Simulation summary

| formula | symmetry | theory | result |
|---|---|---|---|
| Sc<sub>4</sub>Co<sub>2</sub>GaGe (scandium cobalt gallium germanide) | P4/mmm | DFT-r2SCAN | volume of the conventional unit cell (Z = 1) 138.4 Å³ |
| Ti<sub>2</sub>Pd<sub>3</sub> intermetallic | Cmcm | PET-OMAD-S (machine-learned potential) | cell volume V 300.5 Å³; number of formula units Z 4 |
| Ti<sub>2</sub>W<sub>3</sub>Ni intermetallic | P4/mmm | DFT-r2SCAN | conventional cell volume (Z = 1) 90.54 Å³ |
| HfZrN<sub>2</sub> (hafnium zirconium nitride) | P-6m2 | r²SCAN+SOC | unit cell volume 47.29 Å³; number of formula units Z 1 |
| MgIn2O4 | I4/mmm | DFT-r2SCAN | cell volume V 160.6 Å³; number of formula units Z 2; volume per atom 11.47 Å³ |
| BaAl2Zn2 | I4/mmm | DFT (LDA) | volume of the conventional unit cell (Z = 2) 208.8 Å³ |
| Pd6Ag3Te | P21/m | DFT-r2SCAN | cell volume 328.4 Å³; number of atoms in the cell 20 |
| FePdSe<sub>4</sub> (iron palladium selenide) | C2/m | r²SCAN+rVV10 | cell volume V (Z = 2) 236.3 Å³ |
| LaCuP | P63/mmc | DFT-r2SCAN | volume of the conventional unit cell (6 atoms) 119.9 Å³ |
| In<sub>2</sub>AuCoSb<sub>2</sub> (indium gold cobalt antimonide) | R-3m | PET-OMat-S (machine-learned potential) | unit cell volume (hexagonal axes) 412.4 Å³; number of atoms in the cell 18 |
| MgAl<sub>2</sub>SiF<sub>12</sub> | R-3 | DFT-r2SCAN | unit cell volume (hexagonal axes) 518.4 Å³; number of atoms in the cell 48 |
| In5GaAs2P4 | C2 | DFT-PBEsol | unit cell volume (24 atoms) 607.6 Å³; volume per atom 25.32 Å³ |
| KCu<sub>7</sub>Se<sub>8</sub> (potassium copper selenide) | I-4m2 | DFT-r2SCAN | unit cell volume 681.3 Å³; number of atoms in the cell 32; volume per atom 21.29 Å³ |
| zinc-blende InSb | F-43m | DFT-r2SCAN | cell volume V (8 atoms) 281.8 Å³ |
| Ag2CdSiS4 | I-4 | r²SCAN+rVV10 | unit cell volume 351.4 Å³; number of formula units Z 2; volume per atom 21.96 Å³ |
| Ni<sub>2</sub>Ga intermetallic | C2/m | DFT-r2SCAN | unit-cell volume 136.3 Å³; number of formula units Z 4; volume per atom 11.36 Å³ |
| HfGeBr<sub>6</sub> | R-3 | HSE06+D3 | conventional cell volume (hexagonal axes) 689.0 Å³; number of atoms in the cell 24; volume per atom 28.71 Å³ |
| C<sub>4</sub>H<sub>10</sub>Se | P2<sub>1</sub> | rVV10 | cell volume V (Z = 2) 277.5 Å³ |
| BaAu<sub>5</sub>Si<sub>2</sub> (barium gold silicide) | Immm | DFT-r2SCAN | unit-cell volume 327.8 Å³; number of atoms in the cell 16 |
| Ba<sub>2</sub>PdO<sub>3</sub> (barium palladium oxide) | Immm | r²SCAN+rVV10 | unit cell volume (Z = 2) 207.5 Å³ |
| Ga<sub>2</sub>AlN<sub>3</sub> (gallium aluminum nitride) | I-4m2 | DFT-PBEsol | unit cell volume 132.9 Å³; number of atoms in the cell 12; volume per atom 11.08 Å³ |
| Fe2Zn | P-3m1 | DFT-r2SCAN | volume of the unit cell (3 atoms) 36.21 Å³ |
| SrSn2Se3 | Immm | revTPSS | volume of the unit cell (Z = 2) 342.1 Å³ |
| LaPS | Imm2 | DFT-PBE | unit-cell volume (Z = 4) 274.4 Å³ |
| SnGeI<sub>4</sub> | Pm | HSE06+D3 | unit cell volume 223.7 Å³; number of formula units Z 1 |
| Sc<sub>6</sub>GaZn intermetallic | Amm2 | DFT-PBEsol | cell volume V 324.9 Å³; number of formula units Z 2; volume per atom 20.31 Å³ |
| Sr<sub>2</sub>Bi<sub>2</sub>Se<sub>7</sub> (strontium bismuth selenide) | Imma | SevenNet-0 (machine-learned potential) | unit-cell volume 1391 Å³; number of atoms in the cell 44 |
| Ti<sub>3</sub>MoRh<sub>2</sub> intermetallic | P4/mmm | SG4 | conventional cell volume (6 atoms) 88.50 Å³; volume per atom 14.75 Å³ |
| K<sub>4</sub>Ni<sub>3</sub>FeO<sub>8</sub> (potassium nickel iron oxide) | P2 | r²SCAN+U | cell volume V (16 atoms) 230.2 Å³; volume per atom 14.39 Å³ |
| dicobalt silicide (Co<sub>2</sub>Si) | P-62m | BEEF-vdW | volume of the conventional unit cell (Z = 3) 102.0 Å³ |
| Nb5VIn2 | I4/mmm | mBEEF | cell volume 287.5 Å³; number of atoms in the cell 16 |
| rock-salt PbSe | Fm-3m | rSCAN | conventional cell volume 233.9 Å³; number of atoms in the cell 8 |